BN (F-43m), -2.4% axial strain in the [110] direction | PBEsol | lowest Γ-point phonon frequency excluding acoustic modes (imaginary reported as negative) 1048 cm-1 | average κ_L at 300 K 949.3 W/mK | average lattice thermal conductivity of the isotopically pure crystal at 300 K 1966 W/mK [experiment: unstrained BN (cubic, F-43m): thermal conductivity = 6 W/(cm K) (polycrystal)]